Computed values

Within r2SCAN+rVV10, BaAg$_2$BiS$_4$ (space group I$\bar{4}$2m) is found to have an E$_{hull}$ of 90 meV atom⁻¹, a cohesive energy of 3.68 eV atom⁻¹, a total density of states (TDOS) at E$_F$ of 0.24 per eV per atom, a γ$_{bare}$ of 4.56 mJ/(mol K²), a mass per unit volume of 5.76 g cm⁻³ and a formation energy E$_f$ calculated with spin–orbit coupling (SOC) of -0.720 eV atom⁻¹.

AlPS4 (space group P-42c) was studied in r2SCAN+rVV10, where its heat capacity C$_v$ at 50 K equals 33.6 J/(mol K), its heat capacity C$_v$ at 100 K equals 63.0 J/(mol K), its heat capacity C$_v$ at 200 K equals 102.6 J/(mol K), its heat capacity C$_v$ at 298 K equals 123.0 J/(mol K), its heat capacity C$_v$ at 600 K equals 141.6 J/(mol K) and its heat capacity C$_v$ at 1000 K equals 146.4 J/(mol K).

Within DFT (r2SCAN), Y$_4$NiGe$_8$ (space group Pmm2) is found to have an E$_{hull}$ of 16 meV atom⁻¹, a cohesive energy of 4.71 eV atom⁻¹, a total density of states (TDOS) at E$_F$ of 0.31 per eV per atom, a γ$_{bare}$ of 9.4 mJ/(mol K²) and a mass per unit volume of 6.28 g cm⁻³.

Within DFT (r2SCAN), FeCo3 (space group Pm-3m) is found to have an E$_{hull}$ of 97 meV atom⁻¹, a cohesive energy of 4.72 eV atom⁻¹, a total density of states (TDOS) at E$_F$ of 0.54 per eV per atom, a γ$_{bare}$ of 5.04 mJ/(mol K²) and a mass per unit volume of 8.73 g cm⁻³.

Within PET-MAD, harmonic, on a structure that the potential relaxed and DFT didn't, LaPd$_2$VO$_6$ (space group P$\bar{1}$) is found to have a MLIP ratio of the top to the bottom of the first phonon gap (1 if gapless) of 1.06, a zero-point vibrational energy (ZPVE) from a machine-learning interatomic potential of 64.1 meV atom⁻¹ and a MLIP vibrational entropy S$_{vib}$ at 298 K of 219 J/(mol K).

Within DFT (r2SCAN), NiIn in which Au and Sb respectively replace 5 of 12 Ni and 2 of 12 In atoms (remark: it fails the test of stability) is found to have a volume change vs. the unreacted elements of -4.70 %, a Δ$_f$H of -0.1845 eV/atom and a ΔE vs. competing phases of 0.0557 eV/atom.

Ca$_2$CuO$_3$ (space group Immm) was studied in DFT (r2SCAN), where its heat capacity C$_v$ at 50 K equals 12.6 J/(mol K), its heat capacity C$_v$ at 100 K equals 51.6 J/(mol K), its heat capacity C$_v$ at 200 K equals 102.0 J/(mol K), its heat capacity C$_v$ at 298 K equals 123.6 J/(mol K), its heat capacity C$_v$ at 600 K equals 142.2 J/(mol K) and its heat capacity C$_v$ at 1000 K equals 147.0 J/(mol K).

Within DFT (r2SCAN), Pd5Al is found to have a volume change vs. the unreacted elements of -3.07 %, a Δ$_f$H of -274.2 kJ/mol and a ΔE vs. competing phases of -31.8 kJ/mol.

TaPd$_6$Sb (space group P4/mmm) was studied in DFT (r2SCAN), where its E$_{hull}$ equals 43 meV atom⁻¹, its cohesive energy equals 4.80 eV atom⁻¹, its total density of states (TDOS) at E$_F$ equals 0.62 per eV per atom, its γ$_{bare}$ equals 11.60 mJ/(mol K²), its mass per unit volume equals 12.36 g cm⁻³ and its formation energy E$_f$ calculated with spin–orbit coupling (SOC) equals -0.412 eV atom⁻¹.

Within r2SCAN+rVV10, Ag$_2$AsTeS$_4$ (space group P1) is found to have an E$_{hull}$ of 81 meV atom⁻¹, a cohesive energy of 3.07 eV atom⁻¹, a total density of states (TDOS) at E$_F$ of 0.24 per eV per atom, a γ$_{bare}$ of 4.48 mJ/(mol K²), a mass per unit volume of 4.58 g cm⁻³ and a formation energy E$_f$ calculated with spin–orbit coupling (SOC) of -0.040 eV atom⁻¹.

La$_2$Pd$_3$AuAs$_4$ (space group P$\bar{4}$m2) was studied in DFT (r2SCAN), where its E$_{hull}$ equals 23 meV atom⁻¹, its cohesive energy equals 4.44 eV atom⁻¹, its total density of states (TDOS) at E$_F$ equals 0.35 per eV per atom, its γ$_{bare}$ equals 8.2 mJ/(mol K²), its mass per unit volume equals 9.01 g cm⁻³ and its formation energy E$_f$ calculated with spin–orbit coupling (SOC) equals -0.932 eV atom⁻¹.

CaGeTe$_2$ (space group Pm) was studied in r2SCAN+rVV10, quasi-harmonic to first order, at constant pressure, with the electrons' part, if any, where its heat capacity at constant pressure at room temperature (r2SCAN) equals 97.6 J/(mol K).